Calculated properties

the GaS/BiBrTe vdW heterojunction was studied in r²SCAN+rVV10, where its interlayer binding energy per unit area equals 11.81 meV Å⁻² and its van der Waals gap equals 3.645 angstrom. Within r2SCAN, Ti3TaRh2 in No. 123 is found to have a real part of the dielectric function at 633 nm of -0.83 and an imaginary dielectric function ε2(633 nm) of 18. A (110) film of CdZnS2 (about 10 Å thick ({21-30} on the underlying hexagonal axes), with O for the outermost S) was studied in HISS, where its EA equals 3.60 eV. Within r2SCAN, SmPdTl in No. 189 is found to have a ħω_ph at 50% of cumulative ρ(77 K) of 8.6 meV.